Simulation summary

| formula | symmetry | functional | result |
|---|---|---|---|
| Cl1 Zr1 | P-3m1, #164 | r2SCAN+rVV10 | mean Bader atomic volume of zirconium 19.7 Å³; mean Bader atomic volume of chlorine 24.6 Å³ |
| Al2 Ba1 Mg1 Zn2 | P-3m1, #164 | r2SCAN | mean Bader atomic volume of barium 29.9 Å³; mean Bader atomic volume of magnesium 6.6 Å³; mean Bader atomic volume of zinc 28.0 Å³; mean Bader atomic volume of aluminum 22.3 Å³ |
| B2 C4 Mn23 | Imm2, #44 | r2SCAN | mean Bader atomic volume of manganese 11.0 Å³; mean Bader atomic volume of boron 9.6 Å³; mean Bader atomic volume of carbon 9.8 Å³ |
| NiRh2Sn4 | R-3m | r2SCAN | mean Bader atomic volume of nickel 14.3 Å³; mean Bader atomic volume of rhodium 20.1 Å³; mean Bader atomic volume of tin 20.5 Å³ |
| SrAlSi | P-6m2 | r2SCAN | mean Bader atomic volume of strontium 20.4 Å³; mean Bader atomic volume of aluminum 15.3 Å³; mean Bader atomic volume of silicon 39.0 Å³ |
| Ge1 Te1 | Pmmn, #59 | r2SCAN+rVV10 | mean Bader atomic volume of germanium 20.4 Å³; mean Bader atomic volume of tellurium 33.0 Å³ |
| In5 Ir1 Pr1 | P4/mmm, #123 | r2SCAN | mean Bader atomic volume of praseodymium 21.7 Å³; mean Bader atomic volume of iridium 24.9 Å³; mean Bader atomic volume of indium 23.9 Å³ |
| C1 Cr1 Na2 O7 P1 | P21/m, #11 | r2SCAN+U | mean Bader atomic volume of sodium 8.4 Å³; mean Bader atomic volume of chromium 8.1 Å³; mean Bader atomic volume of carbon 3.4 Å³; mean Bader atomic volume of phosphorus 2.8 Å³; mean Bader atomic volume of oxygen 15.9 Å³ |
| Sr3BiSe4 | I4/mmm | r2SCAN+rVV10 | mean Bader atomic volume of strontium 19.5 Å³; mean Bader atomic volume of bismuth 29.3 Å³; mean Bader atomic volume of selenium 38.1 Å³ |
| NaRhBi | P4/nmm | r2SCAN | mean Bader atomic volume of sodium 9.8 Å³; mean Bader atomic volume of rhodium 21.3 Å³; mean Bader atomic volume of bismuth 38.2 Å³ |
| Hf1 Ni4 Rh1 | F-43m, #216 | r2SCAN | mean Bader atomic volume of hafnium 12.2 Å³; mean Bader atomic volume of nickel 11.4 Å³; mean Bader atomic volume of rhodium 16.9 Å³ |
| Y5BTe4 | I4 | r2SCAN+rVV10 | mean Bader atomic volume of yttrium 16.9 Å³; mean Bader atomic volume of boron 28.8 Å³; mean Bader atomic volume of tellurium 39.9 Å³ |